{"formula": "C7H6BFO2", "sg": "P-1", "xc": "r2SCAN + spin-orbit coupling", "valence-band spin-splitting energy [meV]": 0.00, "valence-band spin-splitting coefficient α [eV Å]": 0.00, "energy separation of the spin-split conduction bands [meV]": 0.00, "conduction band spin splitting parameter αc [eV Å]": 0.00}
{"formula": "Co4LaNb", "sg": "F-43m", "xc": "GGA-PBEsol", "E_form [eV per atom]": 0.06}
{"formula": "Fe3.75V1.25SiB2", "sg": "I4/mcm", "case": "chemically disordered alloy", "xc": "r²SCAN", "average volume per atom [A^3/atom]": 10.2}
{"formula": "LiNaO2", "sg": "P-6m2", "xc": "HISS", "remark": "without LO-TO splitting", "highest optical phonon frequency at Γ [1/cm]": 882}
{"formula": "Bi2In2Sn", "sg": "C2/m", "case": "ε_biax = +1% in the (100) plane", "xc": "PET-MAD-S 1.6 (machine-learned potential)", "remark": "doubtful: it relaxed to a cell whose proportions differ from the given one's by over 8%", "strain energy [meV per atom]": 0.043, "mean in-plane stress σ∥ (positive = tensile) [GPa]": 0.067}
{"formula": "Ga2LiRu", "sg": "Fm-3m", "xc": "r²SCAN", "interband ε2 at 3 eV": 8.7, "interband ε2 at 5 eV": 4.3}
{"formula": "As2Mo3P6W", "sg": "Cm", "case": "Se_P (site 2 of 6), 1 out of 18", "xc": "GGA-PBEsol", "electronic density of states near the Fermi level (within about 0.4 eV) [states/eV per atom]": 0.198}
{"formula": "S3SeZn4", "sg": "R3m", "case": "Al_Zn, 3a site at x = 0, y = 0, z = 0, growth conditions giving the lowest defect formation energy", "xc": "r2SCAN with HSE06 band edges", "E_form at the VBM (q = +1) [eV]": -1.49, "E_form at the VBM (q = 0) [eV]": 1.20, "E_form at the VBM (q = -1) [eV]": 4.48}
{"formula": "Al2AsSb", "sg": "P-4m2", "case": "ε_biax = -1.2% in the (001) plane", "xc": "r²SCAN", "remark": "without LO-TO splitting", "highest optical phonon frequency at Γ [1/cm]": 372}
{"formula": "Al3In2N7Sc2", "sg": "R3m", "xc": "PET-OMat-S (machine-learned potential)", "G_VRH [GPa]": 124.5, "Hill-averaged Young's modulus [GPa]": 308.6, "C11 [GPa]": 384.3, "C12 [GPa]": 126.4, "C13 [GPa]": 76.74, "C33 [GPa]": 445.6}
{"formula": "CaMg3Zn", "sg": "P2_1/m", "xc": "r²SCAN", "occupation n_3d per Zn atom": 10, "zinc 3d band centre (filled states only, Fermi level at zero) [eV]": -7.47}
{"formula": "CsFO7P2Si", "sg": "P2_1", "case": "at 300 kelvin", "xc": "r²SCAN", "κ-weighted median phonon group velocity for transport along the least conductive direction [km s⁻¹]": 1.4, "τ_median of heat carriers along the axis of smallest κ [ps]": 15}
{"formula": "AgCl5KPu", "sg": "C2/c", "xc": "r2SCAN+rVV10 shifted to the HSE06 gap", "long-wavelength refractive index": 1.69, "ion-clamped dielectric constant": 2.85, "refractive index at 589 nm": 1.71, "Δn(λ → ∞)": 0.019, "birefringence at a wavelength of 589 nm": 0.019, "Abbe number Vd": 40}
{"formula": "CoCrMgS4", "sg": "Imma", "xc": "MVS", "largest local magnetic moment (spin contribution) [μB]": 3.040}
{"formula": "CsHgNaS2", "sg": "C2/m", "case": "Na_i^{×}, simulation box of 30 atoms", "xc": "r²SCAN", "displacement d_max of the most displaced host atom [angstrom]": 0.909}
{"formula": "δ-B2H8Mg", "xc": "r²SCAN", "remark": "has imaginary modes; without LO-TO splitting", "highest optical phonon frequency at Γ [1/cm]": 2552}
{"formula": "Ca2GaPd2Zn", "sg": "Ibam", "xc": "r²SCAN", "L*": 87, "a* coordinate in CIELAB color space": -3, "CIE b*": 14, "CIELAB chroma C*": 15}
{"formula": "hexagonal GaMn3", "observed": "saturation moment per atom 0.015 μB (Ni3Sn type (D0_19), 0 K, from saturation magnetization)", "xc": "GGA-PBEsol", "net magnetization [Bohr magnetons per atom]": 0.76}
{"formula": "KNpO8S2", "sg": "P-1", "xc": "r2SCAN+U", "E_form [eV per atom]": -2.29}
{"formula": "GaMg2Pd", "sg": "P6_3/mmc", "xc": "r²SCAN", "plasma energy ħω_p [eV]": 5.82, "RMS Fermi velocity [×10⁵ m/s]": 8.95, "resistivity–mean free path product (ρλ) [×10⁻¹⁶ Ω m²]": 13.8, "minimum plasma frequency [eV]": 3.38, "largest intraband plasma frequency [eV]": 6.71, "resistivity–mean free path product along the best axis [×10⁻¹⁶ Ω m²]": 10.9}
{"formula": "Ag3Se3Y", "sg": "R-3", "case": "conduction-band electrons", "xc": "HSE06 + spin-orbit coupling", "S (300 K, doping 1e+18 cm⁻³) [μV K⁻¹]": -272, "S (300 K, doping 1e+19 cm⁻³) [μV K⁻¹]": -106, "S (300 K, doping 1e+20 cm⁻³) [μV K⁻¹]": -29}
{"formula": "BaNb2O6Sr", "sg": "P4/mmm", "xc": "r²SCAN", "hyperbolic bandwidth [eV]": 0.00, "average imaginary part of the interband relative permittivity (800–2500 nm)": 0.28}
{"formula": "O13V6", "sg": "C2/m", "case": "v_V^{×}, 4i site at (0.15, 0, 0.0), V-rich conditions", "xc": "r2SCAN+U", "E_f [eV]": 6.15}
{"formula": "Cd2H2O3", "sg": "P-3m1", "xc": "BEEF-vdW", "softest optical mode frequency at q = 0 (negative if unstable) [1/cm]": 63.48}